Calculated properties

| Compound | Space group | System | Functional | Mean NN distance [Å] | Shortest Cl nearest-neighbour distance [Å] | Longest Cl–X distance (X = first-shell neighbor) [Å] |
|---|---|---|---|---|---|---|
| vanadium(II) chloride (VCl₂) | C2/m, #12 | shear strain of +4.5% between the [010] and [001] directions | PBE+D3(BJ) | 2.447 | 2.447 | 2.461 |